With r²SCAN, we obtain for CuO3V (space group #204) a DOS(E_F) of 0.27 per eV per atom. Calculations on CaAu3Bi (space group Cmcm) with r²SCAN yield an unscreened Drude plasma energy of 4.72 eV, a lowest unscreened intraband plasma energy over electric-field directions of 4.10 eV, a lowest plasmon energy ħω_pl of 10.78 eV, a plasmonic FOM (−Re ε/Im ε) at 633 nm of 0.46, a solar absorptance α_s (opaque) of 33 % and a visible transmittance T_vis at a film thickness of 10 nm of 29 %. With r²SCAN+rVV10, we obtain for BaBi2Sn4 (space group #12) a ρλ along the worst axis of 21.8 ×10⁻¹⁶ Ω m². With GGA-PBEsol, we obtain for AlAs5Ga2In2 (space group #44) (on the lattice of In2Ga2AlSb5) a lowest optical phonon frequency at Γ (imaginary shown as negative) of 50.64 cm⁻¹. Calculations on a zinc vacancy (V_{Zn}) in AlCuSe4Zn2 (space group #121) with HSE (remark: further charges may be stable) yield a (2−/1−) thermodynamic transition level above the valence band edge of 0.73 eV and a (2−/1−) thermodynamic transition level below the conduction band edge of 1.50 eV. With r²SCAN, we obtain for Ag5Sr2Zn5 (space group #47) a theoretical band-gap energy of 0.00 eV. With r²SCAN+rVV10 with HSE06 band edges, we obtain for a hydrogen interstitial defect (H_{i}) in Cu2GaInSe2Te2 (space group #5) (in the growth that favours it most) a formation energy with the Fermi level at midgap of 1.75 eV. Calculations on P on S's site in Li3BS3 (space group Pnma) (site 4c at 0.3 0.25 0.16, in the growth that favours it most) with r²SCAN with HSE06 band edges yield a formation energy (charge +3, Fermi level at VBM) of 0.96 eV, a formation energy (charge +2, Fermi level at VBM) of 0.89 eV, a formation energy (charge +1, Fermi level at VBM) of 1.32 eV, a formation energy (charge 0, Fermi level at VBM) of 2.61 eV and a formation energy (charge -1, Fermi level at VBM) of 4.73 eV. With PET-OMat-S (machine-learned potential), we obtain for Cu4Si2Y (space group #139) a lowest optical phonon frequency at Γ (imaginary shown as negative) of 24.45 cm⁻¹. Calculations on Al3IrScSn2Y2 (space group #38) with SevenNet-0 (machine-learned potential) yield a mean atomic volume of 21.5 Å^3/atom. With r²SCAN, we obtain for the (1 1 0) surface plane of wurtzite-derived magnesium germanium nitride (MgN-terminated, with Mg beneath) a theoretical band gap energy at the crystal face of 1.40 eV. Calculations on Si8TaW3 (space group #12) with r²SCAN yield a minimum distance from Ta to its nearest neighbors of 2.630 Å and a distance from Ta to its farthest first-shell neighbor of 2.649 Å. Calculations on a neutral nitrogen vacancy (V_{N}) in Mo2N3Zr (space group #193) (36-atom cell) with WC yield a DOS near E_F (about ±0.4 eV) of 0.468 states/eV per atom. Calculations on FeNiRb2Se4 (space group #70) with r²SCAN yield a Curie temperature T_C of 387 K, a mean-field ordering temperature of 755 K, a paramagnetic Curie–Weiss temperature of 755 K, a magnon bandwidth W of 363 meV, a spin stiffness D of 732 meV Å² and an exchange stiffness parameter of 2.6 pJ/m. With r²SCAN+rVV10, we obtain for C24H22CuN4O8 (space group P-1) a closest H–O contact distance of 0.99 Å, a closest N–H contact distance of 1.02 Å, a closest H–C contact distance of 1.08 Å, a closest C–O contact distance of 1.22 Å, a closest N–C contact distance of 1.33 Å and a nearest-neighbour C–C distance of 1.37 Å. With GGA-PBEsol, we obtain for a neutral oxygen vacancy (V_{O}) (6-fold site) in Ca6NbO8 (space group #139) (30-atom cell) a DOS near E_F (about ±0.4 eV) of 0.373 states/eV per atom. Calculations on perovskite CrInO3 with r²SCAN+rVV10 yield an elongation of the equilibrium crystal habit of 1.004, an equilibrium crystal shape (ECS) flatness of 1.08, a ⟨γ⟩_Wulff of 1.84 J m⁻² and a formation energy of a 5 nm nanoparticle of -2.008 eV atom⁻¹. Calculations on electron transport in lanthanum vanadate (space group #125) with HSE06 + spin-orbit coupling yield a thermoelectric power at 900 K and a carrier density of 1e+18 cm⁻³ of -716 uV/K, a thermoelectric power at 900 K and a carrier density of 1e+19 cm⁻³ of -518 uV/K, a thermoelectric power at 900 K and a carrier density of 1e+20 cm⁻³ of -326 uV/K and a thermoelectric power at 900 K and a carrier density of 1e+21 cm⁻³ of -164 uV/K. With r²SCAN, we obtain for Cu4ScSi4Y2 (space group #71) a plasma frequency of 3.16 eV, a √⟨v_F²⟩ of 5.67 ×10⁵ m/s, a ρ_0λ product of 29.9 ×10⁻¹⁶ Ω m², a lowest plasma frequency ω_p of 2.37 eV, a maximum plasma energy ħω_p of 4.03 eV and a resistivity–mean free path product along the best axis of 20.6 ×10⁻¹⁶ Ω m². Calculations on C10H16I2N4S2Zn (space group P-1) with r²SCAN+rVV10 yield a C 2p PDOS per atom integrated over occupied states of 2.9, a centroid of the occupied C 2p PDOS (E_VBM = 0) of -5.43 eV, a S 3p PDOS per atom integrated over occupied states of 4.0, a centroid of the occupied S 3p PDOS (E_VBM = 0) of -2.68 eV, an I 5p PDOS per atom integrated over occupied states of 5.6 and a centroid of the occupied I 5p PDOS (E_VBM = 0) of -0.72 eV. With r²SCAN, we obtain for a neutral oxygen vacancy (V_{O}) in O3PaTl (space group #221) a vacancy-induced change in total magnetic moment of 0.00 μ_B. With r²SCAN, we obtain for AsGe3La2Pt4 (space group #115) a color coordinate L* of 75, an a* of -1, a b* coordinate in CIELAB colour space of 8 and a metric chroma C*_ab of 8. With r²SCAN, we obtain for Ni6ZnGa5 (space group Cmmm) an ε′(633 nm) of -1.3 and an absorptive part ε_2 of the complex permittivity for 633 nm light of 9.0. Calculations on Ca3GePt3 (space group #12) with r²SCAN yield a ρλ along the worst axis of 44.8 ×10⁻¹⁶ Ω m².